* Sr2CaRhO6 (space group P21/c, #14): r2SCAN meta-GGA Rh 4d orbital occupancy per atom 6.4, centroid of the occupied Rh 4d PDOS (E_VBM = 0) -4.73 eV, O 2p orbital occupancy per atom 5.1, centroid of the occupied O 2p PDOS (E_VBM = 0) -1.79 eV
* Fr2PdBi2 (space group Cmcm, #63): r²SCAN+rVV10 Pd 4d orbital occupancy per atom 9.4, centroid of the occupied Pd 4d PDOS (E_VBM = 0) -1.97 eV, Bi 6s orbital occupancy per atom 1.8, centroid of the occupied Bi 6s PDOS (E_VBM = 0) -10.22 eV, Bi 6p orbital occupancy per atom 3.7, centroid of the occupied Bi 6p PDOS (E_VBM = 0) -1.51 eV
* CaSnO3 (space group C2/c, #15): r2SCAN meta-GGA Sn 5s orbital occupancy per atom 0.6, centroid of the occupied Sn 5s PDOS (E_VBM = 0) -6.36 eV, Sn 5p orbital occupancy per atom 0.9, centroid of the occupied Sn 5p PDOS (E_VBM = 0) -3.52 eV, O 2p orbital occupancy per atom 5.2, centroid of the occupied O 2p PDOS (E_VBM = 0) -1.65 eV
* PbNb5Se8 (space group C2/m, #12): r2SCAN meta-GGA Pb 6s orbital occupancy per atom 1.9, mean energy of the filled lead 6s states measured from the Fermi level -8.69 eV, Pb 6p orbital occupancy per atom 1.7, Nb 4d orbital occupancy per atom 4.2, mean energy of the filled niobium 4d states measured from the Fermi level -2.93 eV, Se 4p orbital occupancy per atom 4.4